First-principles data

Within r²SCAN+rVV10, Ba2I2Se (R-3m) is found to have an exfoliation energy normalised by in-plane area of 9.8 meV Å⁻², an E_exfoliation of 40 meV atom⁻¹ and an ionisation energy of the monolayer of 7.07 eV. AgNbS3 (P-1) was studied in r²SCAN+rVV10, where its exfoliation energy normalised by in-plane area equals 25.6 meV Å⁻², its E_exfoliation equals 58 meV atom⁻¹, its ionisation energy of the monolayer equals 5.91 eV and its electron affinity of an isolated layer equals 5.68 eV. Within r²SCAN+rVV10, AsNi5Se2 (I4/mmm) is found to have an exfoliation energy normalised by in-plane area of 31.9 meV Å⁻² and a non-dispersion part of the exfoliation energy of 8.87 meV Å⁻². F4FeGe (C2/c) was studied in r²SCAN+U+rVV10, where its exfoliation energy normalised by in-plane area equals 11.9 meV Å⁻², its E_exfoliation equals 24 meV atom⁻¹, its exfoliation energy from a more stable stacking equals 13.8 meV Å⁻², its ionisation energy of the monolayer equals 5.74 eV and its electron affinity of an isolated layer equals 2.46 eV.